First-principles data

Calculations on chlorine replacing oxygen (ClO) in Y(SeO$_3$)F (P2$_1$/m) (site 2e at 0.08 0.25 0.48) with r2SCAN with HSE06 band edges yield a ZPL for capture of a valence-band hole (initial charge state -1) of 3.17 eV, a Franck–Condon shift for hole capture at charge -1 of 1.19 eV, an avg. phonon energy (h⁺ capture at q = -1) of 54 meV, a classical barrier height E$_b$ for nonradiative h⁺ capture at q = -1 of 0.82 eV, an emission maximum assuming radiative hole capture by a center of charge -1 of 1.98 eV and a PL FWHM (300 K, hole capture, initial charge -1) of 0.68 eV.

With r2SCAN+rVV10, we obtain for a film of MoGe$_2$(001) on 6H SiC(0001)B (remark: this method failed a lab check: work of separation) a work of interfacial separation of 3.27 J/m².

With DFT (r2SCAN), we obtain for LaNbN$_2$ (Pnma) a magnitude of C$_Q$(Nb) of 36.4 MHz and a highest NQR transition frequency for Nb of 5.95 MHz.

Calculations on NpICl$_3$ (P2$_1$/m) with r2SCAN+rVV10 yield a maximum local spin magnetic moment μ$_{spin}$ within a sphere of 2.89 μB.

Calculations on Gd$_2$Ni$_{12}$P$_7$ (P$\bar{6}$) with DFT (r2SCAN) yield a volume magnetization μ$_{0M}$ of 0.001 T and a degree of spin polarisation at the Fermi energy of 0.0 %.

Calculations on CdIr$_2$O$_6$ (P$\bar{3}$1m) with DFT (r2SCAN) yield a magnetization M of 0.0 Bohr magnetons per atom.

With r2SCAN+rVV10, we obtain for (NH4)2Zn2P6O18·8H2O (P-1) a shear modulus of elasticity of 16.7 GPa, an elastic modulus (E) of 43.9 GPa, a Poisson's ratio (μ) of 0.31, a D$_{calc}$ of 2.34 g/cm³, a hydrostatic bulk modulus of 39.0 GPa and a universal anisotropy index (5G_V/G$_R$ + K$_V$/K$_R$ − 6) of 1.1.

With hybrid DFT (HSE06), we obtain for the boron–cadmium complex (BGa–CdGa) in wurtzite gallium nitride (P6$_3$mc) a (1+/0) charge transition level above the VBM of 0.03 eV, a (1+/0) charge transition level below the CBM of 3.17 eV, a (0/1-) charge transition level above the VBM of 0.61 eV and a (0/1-) charge transition level below the CBM of 2.59 eV.

Calculations on Ba$_2$MgPt$_3$Ga$_4$ (P$\bar{4}$m2) with DFT (r2SCAN) yield a volume per atom of 22 A^3/atom.

Calculations on Zn$_3$Fe$_4$Mo$_6$O$_{24}$ (P$\bar{1}$) with r2SCAN+U yield a ΔE$_{hull}$ of 87 meV atom⁻¹ and a D$_{calc}$ of 4.46 g/cm³.

With DFT (r2SCAN), we obtain for the nitrogen–tin complex (NAs–SnGa) in ZB gallium arsenide a binding energy E$_b$ ((N$_{As}$–Sn$_{Ga}$)$^{•}$ from N$_{As}^{×}$ + Sn$_{Ga}^{•}$, positive means attraction) of 0.00 eV.

Calculations on HgIn$_4$P$_4$S (R3m) with DFT (r2SCAN) yield a lattice thermal conductivity along the most conductive direction at room temperature (BTE, r2SCAN) of 6.27 W/(m·K).